DFT results

Formula	Symmetry	Case	Theory	Remark	Result
tetragonal Heusler Rh$_2$FeSb	-	(101)-oriented surface, terminated by half a layer of Sb over Rh	r2SCAN	-	out-of-plane displacement of outer antimony atoms (positive away from the slab centre) 0.00 Å
Cs2Rb3KCl6	C2/m	-	r2SCAN+rVV10	-	energy separation between the two highest valence bands 0.00 eV
cesium potassium lutetium antimonide (Cs$_2$KLuSb$_2$)	No. 72	-	r2SCAN+rVV10	-	electron density-of-states effective mass 1.1 mₑ; conduction band effective density of states N$_c$ at 300 K 2.9e+19 per cm³; E$_{CB2}$ − E$_{CB1}$ 0.01 eV; hole effective mass m$_p$* 1.2 mₑ; valence band DOS mass 2.7 mₑ; VB effective density of states at 300 K 1.1e+20 per cm³
barium osmium bismuth oxide (Ba$_2$OsBiO$_6$)	No. 148	under an applied pressure of 3 GPa	HSE06	not the ground state	minimum optical phonon frequency ω$_{min}$ at the Γ point (imaginary modes negative) 36.26 1/cm
SiSe2	P21/c	Se on Si's site, site 4e at 0.12 0.06 0.12, in the growth that favours it most	r2SCAN+rVV10 with HSE06 band edges	further charges may be stable	ΔH$_f$ (E$_F$ = E$_{VBM}$ + E$_g$/2) 1.50 eV
hafnium nickel nitride (Hf$_4$NiN$_2$)	No. 63	-	r2SCAN	-	interband part of Im ε(ω) at a photon energy of 3 eV 13; interband part of Im ε(ω) at a photon energy of 5 eV 7.5
intermetallic Nb$_{13}$Rh$_3$	No. 38	-	r2SCAN	-	ε′(633 nm) -12; imaginary part of the dielectric constant at a wavelength of 633 nm 32
silver hafnium fluoride (Ag$_2$HfF$_6$)	No. 189	vacancy on the F sublattice, at (x, y, z) = (0.66, 0, 0.5), Wyckoff 3g	r2SCAN with HSE06 band edges	-	emission bandwidth at 300 K for hole capture by a center of charge -1 0.56 eV
SrWGaO5	C2/c	Ta substituting for W, 1 in 4	r2SCAN	-	a-axis length 6.891 Å; lattice parameter b 9.173 Å; unit cell dimension c 7.476 Å; average distance from the dopant site to its 6 nearest neighbors 1.987 Å; ΔV$_{atom}$/V$_{atom}$ 0.725 %
intermetallic Ti$_6$PtAu	No. 200	Zn substituting for Au, 1-in-4 replacement	optB88-vdW	doubtful: it includes the strain energy of another functional's geometry	energy of substitution 0.80 eV
K$_2$Sr$_3$Si$_3$O$_{10}$	No. 15	-	r2SCAN shifted to the HSE06 gap	-	photon energy at which the direct absorption coefficient reaches 1 μm⁻¹ 7.01 eV; calculated optical absorption onset relative to E$_g$ 0.68 eV; photon energy at which the direct absorption coefficient reaches 10 μm⁻¹ 7.89 eV; absorption coefficient at 589 nm from direct transitions 0.00 per μm; η$_{max}$ of an ideal 0.5 μm thick solar cell (direct transitions only) 0.0 %
YO(OH)	P21/m	neutral O vacancy, site 2e at 0.75 0.25 0.94, O-rich	r2SCAN	-	unrelaxed defect formation energy 5.54 eV; variation of the total magnetic moment 0.0 μ_B
intermetallic La$_2$Rh$_2$Cu	No. 15	-	r2SCAN	-	average partial charge on lanthanum by Bader partitioning 1.31 e; average partial charge on rhodium by Bader partitioning -1.11 e; average partial charge on copper by Bader partitioning -0.40 e
C(0001) [P6$_3$/mmc]/AlN(10$\bar{1}$0) [P6$_3$mc]	-	-	r2SCAN+rVV10	this method failed a lab check: work of separation	ideal work of separation (W$_{sep}$) 0.408 J/m^2
titanium tungsten ruthenium boride (TiW$_2$Ru$_5$B$_2$)	No. 127	-	r2SCAN	-	volume per atom 12.6 Å^3/atom
Mg3Ir	P63/mmc	-	r2SCAN	-	interband part of Im ε(ω) at a photon energy of 0.5 eV 50; interband part of Im ε(ω) at a photon energy of 0.75 eV 45; interband part of Im ε(ω) at a photon energy of 1 eV 30; interband part of Im ε(ω) at a photon energy of 1.25 eV 29; interband part of Im ε(ω) at a photon energy of 1.5 eV 20; interband part of Im ε(ω) at a photon energy of 2 eV 17